DFT results

Compound & Symmetry & Method & Result \\
\hline
orthorhombic Ir3Sc2Si4 & Cmce & r²SCAN & Vzz at the Sc nucleus -2.95 ×10²¹ V/m²; ηQ(Sc) 0.56; Sc NQCC (absolute value) 15.7 MHz; highest NQR transition frequency for Sc 3.25 MHz \\
Sr2LuTaO6 & P21/c & r²SCAN & Vzz at the Sr nucleus -4.48 ×10²¹ V/m²; ηQ(Sr) 0.44; Sr NQCC (absolute value) 33.0 MHz; highest NQR transition frequency for Sr 5.42 MHz; Vzz at the Lu nucleus 2.59 ×10²¹ V/m²; ηQ(Lu) 0.15 \\
hexagonal Ni6MgP4 & P-6m2 & r²SCAN & Vzz at the Mg nucleus -0.51 ×10²¹ V/m²; ηQ(Mg) 0.00; Mg NQCC (absolute value) 2.46 MHz; highest NQR transition frequency for Mg 0.737 MHz \\
orthorhombic FeMnMg14O16 & Pmmm & r2SCAN+U & Vzz at the Mn nucleus -1.74 ×10²¹ V/m²; ηQ(Mn) 0.02; Mn NQCC (absolute value) 13.9 MHz; highest NQR transition frequency for Mn 4.18 MHz; Vzz at the Fe nucleus 16.9 ×10²¹ V/m²; ηQ(Fe) 0.19 \\
Nb5Cu4Si4 & I4/m & r²SCAN & Vzz at the Cu nucleus -1.23 ×10²¹ V/m²; ηQ(Cu) 0.02; Cu NQCC (absolute value) 6.53 MHz; highest NQR transition frequency for Cu 3.27 MHz; Vzz at the Si nucleus 0.63 ×10²¹ V/m²; ηQ(Si) 0.81 \\
monoclinic RhTlBr6 & C2/m & r2SCAN+rVV10 & Vzz at the Tl nucleus -10.1 ×10²¹ V/m²; ηQ(Tl) 0.34; Vzz at the Rh nucleus 5.08 ×10²¹ V/m²; ηQ(Rh) 0.23 \\
C15H8Co2MoO8 & P-1 & r2SCAN+rVV10 & Vzz at the Mo nucleus 4.25 ×10²¹ V/m²; ηQ(Mo) 0.92; Mo NQCC (absolute value) 2.26 MHz; highest NQR transition frequency for Mo 0.606 MHz \\
orthorhombic Sn2LaTe4 & Cmcm & r2SCAN+rVV10 & Vzz at the La nucleus 10.5 ×10²¹ V/m²; ηQ(La) 0.51; La NQCC (absolute value) 52.2 MHz; highest NQR transition frequency for La 10.9 MHz; Vzz at the Sn nucleus -8.25 ×10²¹ V/m²; ηQ(Sn) 0.20 \\
HoNi4P2 & P42/mnm & r²SCAN & Vzz at the Ni nucleus -1.56 ×10²¹ V/m²; ηQ(Ni) 0.24; Ni NQCC (absolute value) 6.12 MHz; highest NQR transition frequency for Ni 3.09 MHz; Vzz at the P nucleus 2.37 ×10²¹ V/m²; ηQ(P) 0.71 \\
monoclinic C12H16O2 & P2_1/c & r2SCAN+rVV10 & Vzz at the O nucleus -17.2 ×10²¹ V/m²; ηQ(O) 0.23; O NQCC (absolute value) 10.7 MHz; highest NQR transition frequency for O 3.17 MHz \\
hexagonal Al3RhSr2 & P6_3/mmc & r²SCAN & Vzz at the Sr nucleus 4.71 ×10²¹ V/m²; ηQ(Sr) 0.00; Sr NQCC (absolute value) 34.7 MHz; highest NQR transition frequency for Sr 5.79 MHz; Vzz at the Rh nucleus -3.36 ×10²¹ V/m²; ηQ(Rh) 0.00 \\
monoclinic RuCd2MgO6 & P2_1/c & r²SCAN & Vzz at the Mg nucleus 0.29 ×10²¹ V/m²; ηQ(Mg) 0.55; Mg NQCC (absolute value) 1.38 MHz; highest NQR transition frequency for Mg 0.393 MHz; Vzz at the Cd nucleus -6.24 ×10²¹ V/m²; ηQ(Cd) 0.21 \\
hexagonal GaZn3NdBaO7 & P6_3mc & r²SCAN & Vzz at the Ba nucleus -1.69 ×10²¹ V/m²; ηQ(Ba) 0.00; Ba NQCC (absolute value) 9.62 MHz; highest NQR transition frequency for Ba 4.81 MHz; Vzz at the Zn nucleus -4.70 ×10²¹ V/m²; ηQ(Zn) 0.47 \\
monoclinic ThTl2I4Cl2 & C2/m & r2SCAN+rVV10 & Vzz at the Tl nucleus -2.24 ×10²¹ V/m²; ηQ(Tl) 0.07; Vzz at the Th nucleus -32.4 ×10²¹ V/m²; ηQ(Th) 0.08; Th NQCC (absolute value) 2434 MHz; highest NQR transition frequency for Th 729 MHz \\
SrPdPt2Si2 & P-3m1 & r²SCAN & Vzz at the Sr nucleus -3.22 ×10²¹ V/m²; ηQ(Sr) 0.00; Sr NQCC (absolute value) 23.8 MHz; highest NQR transition frequency for Sr 3.96 MHz; Vzz at the Pd nucleus 2.48 ×10²¹ V/m²; ηQ(Pd) 0.00 \\
Ca2Ag2Ge & C2/c & r²SCAN & Vzz at the Ca nucleus -0.93 ×10²¹ V/m²; ηQ(Ca) 0.33; Ca NQCC (absolute value) 0.920 MHz; highest NQR transition frequency for Ca 0.195 MHz; Vzz at the Ag nucleus 17.5 ×10²¹ V/m²; ηQ(Ag) 0.27 \\
Sr2Mg2Zn & C2/c & r²SCAN & Vzz at the Sr nucleus -1.08 ×10²¹ V/m²; ηQ(Sr) 0.80; Sr NQCC (absolute value) 8.00 MHz; highest NQR transition frequency for Sr 1.26 MHz; Vzz at the Mg nucleus -0.65 ×10²¹ V/m²; ηQ(Mg) 0.90 \\
monoclinic Bi2PmK3Se6 & C2/m & r2SCAN+rVV10 & Vzz at the Bi nucleus -2.32 ×10²¹ V/m²; ηQ(Bi) 0.01; Bi NQCC (absolute value) 23.7 MHz; highest NQR transition frequency for Bi 3.95 MHz \\
tetragonal CrBaNa2O4 & I-42m & r2SCAN+U & Vzz at the O nucleus 4.00 ×10²¹ V/m²; ηQ(O) 0.37; O NQCC (absolute value) 2.48 MHz; highest NQR transition frequency for O 0.724 MHz \\
trigonal Fe2HfP2 & P-3m1 & r²SCAN & Vzz at the Hf nucleus -4.01 ×10²¹ V/m²; ηQ(Hf) 0.48; Hf NQCC (absolute value) 327 MHz; highest NQR transition frequency for Hf 68.4 MHz; Vzz at the Fe nucleus 0.95 ×10²¹ V/m²; ηQ(Fe) 0.34 \\
hexagonal Sn2PdMg6 & P-62m & r²SCAN & Vzz at the Pd nucleus 3.53 ×10²¹ V/m²; ηQ(Pd) 0.00; Pd NQCC (absolute value) 56.3 MHz; highest NQR transition frequency for Pd 16.9 MHz; Vzz at the Sn nucleus 21.5 ×10²¹ V/m²; ηQ(Sn) 0.00 \\
orthorhombic Ga4AgPd & Fddd & r²SCAN & Vzz at the Ga nucleus 6.26 ×10²¹ V/m²; ηQ(Ga) 0.37; Ga NQCC (absolute value) 25.9 MHz; highest NQR transition frequency for Ga 13.2 MHz \\
tetragonal AgPt4Fe3 & P4/mmm & r²SCAN & Vzz at the Ag nucleus -1.99 ×10²¹ V/m²; ηQ(Ag) 0.00 \\
rhombohedral SnEu2Br6 & R-3m & r2SCAN+rVV10 & Vzz at the Eu nucleus 4.37 ×10²¹ V/m²; ηQ(Eu) 0.00; Eu NQCC (absolute value) 95.5 MHz; highest NQR transition frequency for Eu 28.6 MHz; Vzz at the Sn nucleus 1.89 ×10²¹ V/m²; ηQ(Sn) 0.00 \\